Computed values

[HSE] HfAs2O7 [P21/c], interstitial As (remark: further charges may be stable): transition level above valence band (-1/-2) = 4.95 eV, transition level below conduction band (-1/-2) = 1.29 eV, transition level above valence band (-2/-3) = 5.79 eV, transition level below conduction band (-2/-3) = 0.45 eV
[r2SCAN+U] CsTlUCl6 [P-31c]: sizes of spin moments (with spin-orbit coupling, U) = 1.77 μB, net spin moment (with spin-orbit coupling) = 1.90 μB per formula unit
[r²SCAN] BiMgSbO6 [P42nm]: density = 6.95 g/cm³, energy above competing phases = 15 meV/atom, cohesive energy = 4.26 eV/atom
[r2SCAN+rVV10] NiB12H12 [C2/c]: site moments (Ni) = 1.47 μB
[r²SCAN] Ba6ZnRu2O12 [C2/m]: volume = 15.6 Å³/atom
[r2SCAN+D3(BJ)] Zr2Se3Te [Cm], free-standing 2D crystal, N = 2 layers: cleavage energy = 0.35 J/m2
[r²SCAN] LiMgNi2Ti8N12 [C2/m] (remark: the magnetic order is undecided): largest atomic moment = 0.73 μB, magnetisation = 0.06 T, size of the spin polarisation at Fermi level = 35 %, lead of parallel spins over the best other order = 0.0 meV per magnetic atom
[r2SCAN with HSE06 band edges] Ba3Ti2O7 [Fmm2], Ta on Ti's site, in the growth that favours it most (remark: further charges may be stable): formation energy with Fermi level at valence band top (charge +1) = -3.36 eV
[r²SCAN] BaSrMgGa [F-43m]: nearest neighbours (Ba–Ga) = 3.56 Å, nearest neighbours (Ba–Mg) = 3.56 Å, nearest neighbours (Sr–Mg) = 3.56 Å
[r2SCAN with HSE06 band edges] Mg2AsN3 [Cmc2_1], missing Mg atom (remark: further charges may be stable): unpaired electrons (charge 0) = 0.00, unpaired electrons (charge -1) = 1, unpaired electrons (charge -2) = 0.00
[r2SCAN+rVV10] Rb2ThI4Br2 [C2/m]: field gradient Vzz (Rb) = -1.98 ×10²¹ V/m², field gradient's asymmetry (Rb) = 0.07, quadrupole coupling size (Rb) = 6.41 MHz, highest NQR line (Rb) = 3.21 MHz, field gradient Vzz (Th) = -15.8 ×10²¹ V/m², field gradient's asymmetry (Th) = 0.24
[r2SCAN+rVV10] C20H24N8O6S6 [P-1]: mean Bader basin volume (C) = 10.1 Å³, mean Bader basin volume (H) = 4.5 Å³, mean Bader basin volume (O) = 17.1 Å³, mean Bader basin volume (N) = 16.1 Å³, mean Bader basin volume (S) = 18.3 Å³